First-principles data

Formula, Symmetry, Theory, Volume of the conventional unit cell [Å³], Number of atoms in the cell
Ti2Hf3S5Se5, "Cm, monoclinic", r2SCAN+D3(BJ), 682.4, 30